Calculated properties

Within r²SCAN+U, K2LiTi5O12 (P1) is found to have a unit-cell volume (20 atoms) of 263.6 Å³.
CaOF (C2/m) was studied in r²SCAN, where its unit cell volume (12 atoms) equals 156.7 Å³.
Within BEEF-vdW, Hf2RuGe2 (P4/mbm) is found to have a cell volume V (10 atoms) of 173.2 Å³.
LiBC7 (Pnma) was studied in r²SCAN, where its unit cell volume (Z = 4) equals 329.0 Å³.
Within PET-OMat-S (machine-learned potential), LaYTi2O6 (P4/mmm) is found to have a conventional cell volume (Z = 1) of 121.1 Å³.
Within LDA, Ga2AlPAs2 (Cm) is found to have a unit cell volume (Z = 2) of 258.7 Å³.
Sc5SiTe4 (I4/m) was studied in PET-OMat-S (machine-learned potential), where its unit cell volume equals 496.2 Å³ and its number of atoms in the cell equals 20.
Within HSEsol, B2 ScCu is found to have a unit cell volume (Z = 1) of 33.66 Å³.